| compound | space group | theory | result |
|---|---|---|---|
| Zr7ReB16 | P6/mmm | r²SCAN | unit cell volume 240.2 Å³; number of atoms in the cell 24 |
| Rb2SmScTe4 | R-3m | r²SCAN+rVV10 | unit cell volume (hexagonal axes, 24 atoms) 863.3 Å³ |
| cubic Zr₆Rh₇Ga₁₆ | Fm3̄m, #225 | GGA-PBEsol | unit cell volume (Z = 4) 1834 Å³ |
| monoclinic RbGaS₂ | C2/c, #15 | r²SCAN | unit cell volume 1697 Å³; number of atoms in the cell 64; volume per atom 26.51 Å³ |
| cubic Mg₃HfIr₄ | Im3̄m, #229 | r²SCAN | unit cell volume (16 atoms) 245.0 Å³ |
| tetragonal Cu₂HgTiS₄ | I4̄2m, #121 | AM05 | unit cell volume (16 atoms) 319.8 Å³ |
| 1:2 ordered perovskite barium magnesium tantalate | - | r²SCAN | unit cell volume 205.5 Å³; number of formula units Z 1; volume per atom 13.70 Å³ |
| hexagonal lutetium iodide | P6₃/mmc, #194 | r²SCAN+rVV10 | unit cell volume 374.7 Å³; number of atoms in the cell 8 |
| cubic Mn₂Al₃ | P4₁32, #213 | r²SCAN | unit cell volume (Z = 4) 279.4 Å³; volume per atom 13.97 Å³ |
| tetragonal Cs₄TlF₅ | I4, #79 | r²SCAN+D4 | unit cell volume (20 atoms) 515.9 Å³ |
| monoclinic ordered Cd₀.₅Hg₀.₅O | C2/m, #12 | r²SCAN | unit cell volume (8 atoms) 133.1 Å³ |
| orthorhombic In₂GaN₂Sb | Imm2, #44 | r²SCAN | unit cell volume (12 atoms) 228.3 Å³; volume per atom 19.03 Å³ |